DFT results

When CsRbTiS3 (C2/m) is calculated with r²SCAN+rVV10, the volume is 32.4 Å³ per atom.
We ran r2SCAN on Ta2TiSi2C5 (P3m1) (at 15 GPa) and found that its volume is 11.6 Å³ per atom.
We ran r²SCAN+SOC on V$_\text{Cu}$ (q = 0) (12-fold site) in Cu$_{3}$Ga$_{2}$Y (P6$_{3}$/mmc) (36-atom cell) and found that its density of states within about 0.4 eV of the Fermi energy is 0.419 states/eV per atom.
We ran r2SCAN on AlAuSe$_{2}$ (P4$_{2}$/m) and found that its calculated energy gap is 3.09 eV.
We ran r2SCAN on SrPdAs (P-6m2) and found that its average imaginary part of the interband relative permittivity (800–2500 nm) is 8.5.
When a Ga$_\text{Al}$-Ti$_\text{Al}$ pair in alpha-Al$_{2}$O$_{3}$ (R$\bar{3}$c) is calculated with r2SCAN, the metastable ε(-/2-) − E$_{v}$ is 6.91 eV and the metastable ε(2-/3-) − E$_{v}$ is 6.99 eV.
As measured, Pd on ZnSe has a Schottky barrier for electrons of 1.16 eV (300 K). We ran r²SCAN with HSE06 band edges on a Pd/ZnSe(110) Schottky contact (remark: this method failed a lab check: a barrier's change between two contacts on one III–V crystal; this method failed a lab check: a barrier's change between two nitrides or other such compounds on Si or Ge) and found that its n-SBH is 1.07 eV and its p-SBH is 1.22 eV.
When NaZnPuO5 (C2/c) is calculated with r²SCAN shifted to the HSE06 gap, the refractive index n$_{b}$ at 589 nm is 2.32, the n(589 nm) at 19° from the a axis is 2.32 and the 589 nm refractive index for polarization 45° off the c-axis is 2.41.